Computed values

Q: What does r2SCAN give for LiCuMnSe2 in Fdd2, #43?
A: The total magnetic moment is 0.00 μB per formula unit.

Task: estimate the optB86b-vdW+SOC result for FeRhNi4 in Amm2, #38.
Answer: total spin moment per formula unit 6.11 μB

Task: estimate the r²SCAN+U+rVV10 result for W2I3Cl3 in P-62m.
Answer: total spin moment per formula unit 6.0 μB

Task: estimate the RPBE result for kagome FeGe (remark: in its own antiferromagnetic order).
Answer: total magnetic moment per formula unit 0.00 μB

Q: What does r²SCAN+U give for SrCaFeO4 in I4mm, #107?
A: The net magnetic moment is 4.00 μB/formula unit.

Q: What does r²SCAN+rVV10 give for BaIn2Sb2 in R-3m, #166?
A: The net magnetic moment is 0.00 μB/formula unit.

Q: What does r²SCAN+rVV10 give for Bi2Po2Te in Pnma, #62?
A: The net magnetic moment is 0.00 μB/formula unit.

Q: What does r²SCAN+rVV10 give for Hf2Bi in I4/mmm, #139?
A: The total spin moment is 0.00 μB per formula unit.

Task: estimate the PBE+U result for Ba3Fe2O5 in Immm, #71.
Answer: magnetic moment 0.00 μB/formula unit

Task: estimate the r²SCAN+rVV10 result for Cs2AgPS4 in C2, #5.
Answer: magnetic moment 0.00 μB/formula unit

Q: What does r2SCAN give for Mo4PtGaN2 in P2/m?
A: The net moment per formula unit is 0.00 μB.

Task: estimate the WC result for Rh3Pt2Ni in P3m1 (remark: not the ground state).
Answer: net moment per formula unit 1.87 μB

Task: estimate the r2SCAN result for LiCo2P2 in I4/mmm, #139 (remark: the magnetic order is undecided).
Answer: net moment per formula unit 0.29 μB

Q: What does LDA give for Mn4Te3Se in Pm-3m, #221 (remark: not the ground state)?
A: The net moment is 17.24 μB/formula unit.

Q: What does r²SCAN+rVV10 give for Ho3GaS6 in Cmc2_1, #36 (remark: 4f moments left out)?
A: The net magnetic moment is 0.00 μB/formula unit.

Task: estimate the r2SCAN result for Nd2Ti3O9 in Cm (remark: 4f moments left out).
Answer: magnetic moment 0.00 μB per formula unit

Q: What does r²SCAN+rVV10 give for Rb2Te5 in C2/m, #12?
A: The total magnetic moment per formula unit is 0.00 μB.

Task: estimate the r²SCAN+rVV10 result for MgRuSe2 in P-3m1, #164.
Answer: magnetic moment per formula unit 0.00 μB

Q: What does r²SCAN+rVV10 give for Bi2CuInO6 in Pbam, #55?
A: The magnetic moment is 0.00 μB/formula unit.

Task: estimate the AM05+U result for NiO in R-3m, #166.
Answer: magnetic moment per formula unit 0.00 μB

Task: estimate the r²SCANh result for rhombohedral LaGaO3 in R-3c, #167.
Answer: magnetic moment 0.00 μB per formula unit

Q: What does WC give for Fe3Al2Sn in P-3m1, #164 (remark: another spin order may be lower)?
A: The magnetic moment per formula unit is 1.05 μB.

Task: estimate the r2SCAN result for Y2Si3O3N4 in P-42_1m, #113.
Answer: net moment 0.00 μB/formula unit

Task: estimate the r²SCAN+rVV10 result for Nb(S2)(P2S6) in Cmce, #64.
Answer: net magnetic moment per formula unit 0.00 μB